{"compound": "CrNi7", "space_group": "Fm-3m", "method": "DFT (r2SCAN)", "unscreened Drude plasma energy [eV]": 4.97, "lowest volume plasmon energy Ep [eV]": 10.62, "Q_LSP (−ε′/ε″) at 633 nm": 0.62, "absorptance averaged over the solar spectrum in the opaque limit [%]": 29, "luminous transmittance T_lum for a 10 nm thin film [%]": 23, "average interband ε₂ between 800 and 2500 nm": 50}
{"compound": "LaCu5Zn7", "space_group": "Imm2", "method": "DFT (r2SCAN)", "unscreened Drude plasma energy [eV]": 4.58, "minimum unscreened plasma energy over polarizations [eV]": 4.24, "lowest volume plasmon energy Ep [eV]": 12.66, "Q_LSP (−ε′/ε″) at 633 nm": 0.55, "absorptance averaged over the solar spectrum in the opaque limit [%]": 28, "luminous transmittance T_lum for a 10 nm thin film [%]": 24}
{"compound": "Zr6NbZn", "space_group": "Fmmm", "method": "DFT (r2SCAN)", "unscreened Drude plasma energy [eV]": 3.71, "minimum unscreened plasma energy over polarizations [eV]": 3.05, "lowest volume plasmon energy Ep [eV]": 16.81, "Q_LSP (−ε′/ε″) at 633 nm": 0.33, "absorptance averaged over the solar spectrum in the opaque limit [%]": 34, "luminous transmittance T_lum for a 10 nm thin film [%]": 20}
{"compound": "Ru2Pt", "space_group": "I4/mmm", "method": "DFT (r2SCAN)", "unscreened Drude plasma energy [eV]": 7.78, "minimum unscreened plasma energy over polarizations [eV]": 5.86, "Q_LSP (−ε′/ε″) at 633 nm": 0.73, "absorptance averaged over the solar spectrum in the opaque limit [%]": 21, "luminous transmittance T_lum for a 10 nm thin film [%]": 8, "width of the hyperbolic frequency range [eV]": 0.00}
{"compound": "Sr2RuRhGe2", "space_group": "P-4m2", "method": "DFT (r2SCAN)", "unscreened Drude plasma energy [eV]": 2.86, "minimum unscreened plasma energy over polarizations [eV]": 2.81, "lowest volume plasmon energy Ep [eV]": 13.62, "absorptance averaged over the solar spectrum in the opaque limit [%]": 53, "luminous transmittance T_lum for a 10 nm thin film [%]": 38, "width of the hyperbolic frequency range [eV]": 0.00}
{"compound": "Pd6GaGe", "space_group": "P4/mmm", "method": "DFT (r2SCAN)", "unscreened Drude plasma energy [eV]": 3.69, "minimum unscreened plasma energy over polarizations [eV]": 3.59, "Q_LSP (−ε′/ε″) at 633 nm": 0.05, "absorptance averaged over the solar spectrum in the opaque limit [%]": 37, "luminous transmittance T_lum for a 10 nm thin film [%]": 12, "width of the hyperbolic frequency range [eV]": 0.00}
{"compound": "SrPdGa4", "space_group": "Pmma", "method": "DFT (r2SCAN)", "unscreened Drude plasma energy [eV]": 4.59, "minimum unscreened plasma energy over polarizations [eV]": 4.24, "lowest volume plasmon energy Ep [eV]": 13.44, "Q_LSP (−ε′/ε″) at 633 nm": 0.24, "absorptance averaged over the solar spectrum in the opaque limit [%]": 36, "luminous transmittance T_lum for a 10 nm thin film [%]": 16}
{"compound": "Y8GeP3Te3", "space_group": "R-3m", "method": "r²SCAN+rVV10", "unscreened Drude plasma energy [eV]": 2.88, "minimum unscreened plasma energy over polarizations [eV]": 2.03, "lowest volume plasmon energy Ep [eV]": 15.70, "absorptance averaged over the solar spectrum in the opaque limit [%]": 63, "luminous transmittance T_lum for a 10 nm thin film [%]": 53, "width of the hyperbolic frequency range [eV]": 0.00}
{"compound": "La3Ni2RhSn3", "space_group": "P-62m", "method": "DFT (r2SCAN)", "unscreened Drude plasma energy [eV]": 2.65, "minimum unscreened plasma energy over polarizations [eV]": 2.29, "lowest volume plasmon energy Ep [eV]": 13.71, "absorptance averaged over the solar spectrum in the opaque limit [%]": 48, "luminous transmittance T_lum for a 10 nm thin film [%]": 20, "width of the hyperbolic frequency range [eV]": 0.00}
{"compound": "Tl2MnBr4Cl", "space_group": "P4/mmm", "method": "r²SCAN+U+rVV10", "unscreened Drude plasma energy [eV]": 1.67, "minimum unscreened plasma energy over polarizations [eV]": 1.56, "lowest volume plasmon energy Ep [eV]": 0.88, "interband absorption edge [eV]": 4.06, "width Δ(ħω) of the transparency band above the plasmon [eV]": 3.18, "absorptance averaged over the solar spectrum in the opaque limit [%]": 85}
{"compound": "YAgAuZn", "space_group": "F-43m", "method": "DFT (r2SCAN)", "unscreened Drude plasma energy [eV]": 5.69, "lowest volume plasmon energy Ep [eV]": 11.74, "Q_LSP (−ε′/ε″) at 633 nm": 1.6, "absorptance averaged over the solar spectrum in the opaque limit [%]": 30, "luminous transmittance T_lum for a 10 nm thin film [%]": 51, "average interband ε₂ between 800 and 2500 nm": 37}
{"compound": "V2CrPd", "space_group": "P4/mmm", "method": "DFT (r2SCAN)", "unscreened Drude plasma energy [eV]": 3.97, "minimum unscreened plasma energy over polarizations [eV]": 3.31, "lowest volume plasmon energy Ep [eV]": 10.55, "absorptance averaged over the solar spectrum in the opaque limit [%]": 39, "luminous transmittance T_lum for a 10 nm thin film [%]": 17, "width of the hyperbolic frequency range [eV]": 0.00}
{"compound": "Ca2Ir4ZnSi3", "space_group": "P-4m2", "method": "DFT (r2SCAN)", "unscreened Drude plasma energy [eV]": 3.71, "minimum unscreened plasma energy over polarizations [eV]": 3.13, "lowest volume plasmon energy Ep [eV]": 18.77, "absorptance averaged over the solar spectrum in the opaque limit [%]": 42, "luminous transmittance T_lum for a 10 nm thin film [%]": 23, "width of the hyperbolic frequency range [eV]": 0.00}
{"compound": "Y3AgIn2", "space_group": "P-3m1", "method": "DFT (r2SCAN)", "unscreened Drude plasma energy [eV]": 2.36, "minimum unscreened plasma energy over polarizations [eV]": 2.18, "lowest volume plasmon energy Ep [eV]": 11.95, "absorptance averaged over the solar spectrum in the opaque limit [%]": 46, "luminous transmittance T_lum for a 10 nm thin film [%]": 24, "width of the hyperbolic frequency range [eV]": 0.00}
{"compound": "BaNi2Al5", "space_group": "Immm", "method": "DFT (r2SCAN)", "unscreened Drude plasma energy [eV]": 4.49, "minimum unscreened plasma energy over polarizations [eV]": 3.78, "lowest volume plasmon energy Ep [eV]": 12.56, "Q_LSP (−ε′/ε″) at 633 nm": 0.05, "absorptance averaged over the solar spectrum in the opaque limit [%]": 42, "luminous transmittance T_lum for a 10 nm thin film [%]": 28}
{"compound": "Ni5Cu2Al", "space_group": "I4/mmm", "method": "DFT (r2SCAN)", "unscreened Drude plasma energy [eV]": 4.52, "Q_LSP (−ε′/ε″) at 633 nm": 0.61, "absorptance averaged over the solar spectrum in the opaque limit [%]": 31, "luminous transmittance T_lum for a 10 nm thin film [%]": 22, "width of the hyperbolic frequency range [eV]": 0.00, "average interband ε₂ between 800 and 2500 nm": 52}